formula	space group	case	method	remark	result
AgCu2PS4	Pmn21	interstitial S, in the growth that favours it most	r2SCAN with HSE06 band edges	-	ΔH$_{f}$ (E$_{F}$ = E$_{VBM}$ + E$_{g}$/2) 1.99 eV
γ-Nb4N3	I4/mmm	anion: N	DFT-r2SCAN	-	reaction energy for hydrolysis to NH$_{3}$ -0.91 eV per H₂O
Fe$_{2}$MnN$_{3}$	Imm2, No. 44	double counting: following, bands: r2scan, kelvin: 600	r2SCAN+DMFT at 600 K	-	magnetic-ion PDOS normalized to the total DOS at the poorer DMFT gap edge (0 when the gap is absent or determined by a wide band) 0.00 %
GaInN$_{2}$	P$\bar{4}$m2, No. 115	-	PET-OMAD-S (machine-learned potential)	-	compression modulus 152 GPa
Ga$_{2}$ZnS$_{4}$	P$\bar{4}$2m, No. 111	zinc monovacancy	r2SCAN with HSE06 band edges	further charges may be stable	spectral width of the emission at T = 300 K (e⁻ capture, initial q = -1) 0.45 eV
Ta$_{2}$Ca$_{2}$O$_{7}$	Cmcm, No. 63	-	DFT-r2SCAN	-	mean Ca Bader volume 12.6 Å³; mean Ta Bader volume 9.0 Å³; mean O Bader volume 14.7 Å³
Ca4AsSe2Cl	I4/mmm	-	DFT-r2SCAN	-	r2SCAN E$_{g}$ w/o SOC 1.76 eV
Y2Ir	Fm-3m	(111) surface	DFT-r2SCAN	-	vacuum work function 2.64 eV
Ta4Sb	I4/m	-	DFT-r2SCAN	-	N(E$_{F}$) including spin-orbit coupling 0.59 per eV per atom
IrHf$_{2}$Ge	P2$_{1}$/m, No. 11	-	DFT-r2SCAN	metallic, and in good metals electrons carry most of the heat	B/G ratio 2.34; v$_{l}$ 4.17 km/s; transverse acoustic velocity 2.18 km/s; Debye velocity 2.43 km/s; characteristic Debye temperature Θ 273 K; minimum lattice contribution to the thermal conductivity 0.67 W/m·K
Ag$_{3}$Pt$_{2}$Sc$_{4}$	P$\bar{3}$m1, No. 164	-	DFT-r2SCAN	-	shortest Ag–Ag bond length 2.68 Å; d$_{NN}$(Sc–Pt) 2.74 Å; d$_{NN}$(Sc–Ag) 2.88 Å
Ge3SeS2	P21/m	electrons	HSE06 + spin-orbit coupling	-	peak τ-scaled power factor σS²/τ at 300 K 19 ×10¹⁰ W/(m K² s); peak τ-scaled power factor σS²/τ at 600 K 52 ×10¹⁰ W/(m K² s)
apatite-type V$_{3}$Ba$_{5}$O$_{12}$F	-	-	DFT-r2SCAN	-	energy above the convex hull 0.0 meV per atom; atomisation energy per atom 6.04 eV atom⁻¹; crystallographic density D$_{x}$ 4.69 g/cm³
NiTiZr$_{2}$	P4/mmm, No. 123	-	DFT (LDA)	-	lowest optical phonon frequency at Γ (imaginary shown as negative) 114.5 cm⁻¹
Yb2CdSb2	Cmc21	-	r2SCAN + spin-orbit coupling	The undoped crystal's own electrons and holes change the coefficient by 10 μV/K or more up to 10²¹ per cm³ at 300 K, up to 10²¹ at 600 K and up to 10²¹ at 900 K, and the second set's often at heavier doping and lower temperature too. Those values, of which some even have their sign reversed, hang on the overlap, and on giving electrons and holes the same relaxation time. r2SCAN can close a real gap. HSE06 gives these bands no gap; The holes are so heavy that they may hop rather than move in bands, which the calculation assumes	conductivity-to-relaxation-time ratio (undoped, a direction, 300 K) 41 ×10¹⁸ per Ω m s; conductivity-to-relaxation-time ratio (undoped, a direction, 600 K) 80 ×10¹⁸ per Ω m s; conductivity-to-relaxation-time ratio (undoped, a direction, 900 K) 100 ×10¹⁸ per Ω m s; b-axis electrical conductivity per relaxation time σ/τ of the undoped material at 300 K 7.0 ×10¹⁸ per Ω m s; b-axis electrical conductivity per relaxation time σ/τ of the undoped material at 600 K 9.3 ×10¹⁸ per Ω m s; b-axis electrical conductivity per relaxation time σ/τ of the undoped material at 900 K 19 ×10¹⁸ per Ω m s
LiTaO$_{3}$(10$\bar{1}$0) (lithium niobate structure)–W(110) interface	-	-	r2SCAN+rVV10	this method failed a lab check: a work of adhesion's change between two substrates	reversible work per unit area to separate the interface into two free surfaces 1.81 J/m2; W$_{ad}$ (capped at 2γ_metal) 1.81 J/m2; angle of contact 122 deg
Ir$_{5}$Ru	Cmmm, No. 65	-	SevenNet-l3i5 (machine-learned potential)	-	lowest optical phonon frequency at Γ (imaginary shown as negative) 87.00 cm⁻¹
Ga2O3	-	P migration by the interstitial mechanism, β-phase, charge +3	DFT-r2SCAN	this method missed its lab check	migration energy barrier in the [0 1 0] direction 1.97 eV
AuK$_{5}$I$_{2}$Br$_{2}$	Cm, No. 8	-	PET-OMAD-S (machine-learned potential)	-	transverse wave speed c$_{T}$ in a polycrystalline solid 1.351 km/s; θ$_{D}$ from elastic constants 133.1 K
wolframite TaInO$_{4}$	P2/c, No. 13	positive charge carriers (holes)	HSE06 + spin-orbit coupling	-	peak τ-scaled power factor σS²/τ at 300 K 21 ×10¹⁰ W/(m K² s); peak τ-scaled power factor σS²/τ at 600 K 36 ×10¹⁰ W/(m K² s); peak τ-scaled power factor σS²/τ at 900 K 40 ×10¹⁰ W/(m K² s)
Ni$_{2}$CoIrSc$_{4}$(11$\bar{2}$0) surface	R$\bar{3}$m, No. 166	8.9 Å slab	BLYP	-	electronic density of states near the Fermi level (within about 0.2 eV) 0.654 states/eV per atom
ceria (CeO$_{2}$)	-	chlorine substituting for oxygen, Δμ at the growth limit of lowest defect ΔH$_{f}$	r2SCAN with HSE06 band edges	further charges may be stable	ΔH$_{f}$ (E$_{F}$ = E$_{VBM}$ + E$_{g}$/2) 1.55 eV
CaFe2O4-type Sc$_{2}$SrO$_{4}$	-	scandium interstitial	r2SCAN with HSE06 band edges	-	0–0 transition energy for hole capture starting from charge state +2 3.70 eV; relaxation energy for hole capture in charge state +2 1.07 eV; average phonon energy ⟨ħω⟩ for hole trapping at a defect of charge +2 61 meV; Huang–Rhys factor (lower bound) for hole capture in the +2 charge state 17.6; emission peak energy for radiative hole capture in charge state +2 2.63 eV
HfTeH$_{2}$	R$\bar{3}$m, No. 166	constrained to the HfSeH$_{2}$ lattice	r2SCAN+D3(BJ)	-	lowest optical phonon frequency at Γ (imaginary shown as negative) 50.73 cm⁻¹